Computed values

orthorhombic Ti$_4$N$_5$ (#63) by PBEsol → unit cell volume 357.8 Å³, number of atoms in the cell 36
β-Li$_2$SO$_4$ by RPBE → unit cell volume 368.2 Å³, number of atoms in the cell 28
orthorhombic SrY$_2$Se$_4$ (#62) by r2SCAN+rVV10 → unit cell volume 770.3 Å³, number of formula units Z 4, volume per atom 27.51 Å³
cubic ZrRuS (#216) by HSE06 → unit cell volume (12 atoms) 206.1 Å³
tetragonal Zn$_2$SiO$_4$ (#122) by MACE-MPA-0 (machine-learned potential) → unit cell volume 332.0 Å³, number of atoms in the cell 28
trigonal Au$_3$Bi$_5$Sb (#157) by PET-OMat-S (machine-learned potential) → unit cell volume 244.7 Å³, number of formula units Z 1
rhombohedral CuAl$_5$ (#167) by EAM (force field) → unit cell volume (hexagonal axes, Z = 6) 575.6 Å³
Cu2WO4 (P-1) by r2SCAN → unit cell volume (Z = 4) 350.6 Å³, volume per atom 12.52 Å³